Computed values

Formula	Space group	System	Method	Sommerfeld constant [mJ/(mol K²)]
TiMo5IrAg	Pmm2	-	PBEsol+DMFT	26.024
CoCu2	P-3m1	(0001) biaxial strain, ε = -1.5%	PBEsol+DMFT	23.328
TaVFe4Ga2	I4/mmm	-	PBEsol+DMFT	6.240
Y2Pt3NiAl2	P3m1	-	PBEsol+DMFT	11.368
LiNi4Sb2	R-3m	-	PBEsol+DMFT	17.262
B2 CoGa	-	-	PBEsol+DMFT	3.754
Zr2IrCo	R-3m	+1.5% shear strain between [110] and [001]	PBEsol+DMFT	17.552
BaRh2O6	P-31m	-	PBEsol+DMFT	10.512
V4CrCo3	P4/mmm	-	PBEsol+DMFT	72.984
FeSi-type chromium monogermanide (CrGe)	-	-	PBEsol+DMFT	13.390
WCrSi3C5	P3m1	-	PBEsol+DMFT	48.36
Co4PtAl5	P4/mmm	-	PBEsol+DMFT	8.72
TiAgGe2	P4/nmm	-	PBEsol+DMFT	4.956
Ta2MnOs	P4/mmm	-	PBEsol+DMFT	13.564
LaCo2In2B	P4/mmm	-	PBEsol+DMFT	34.188
HfNiZn2	F-43m	constrained to the HfPdZn2 lattice	PBEsol+DMFT	5.128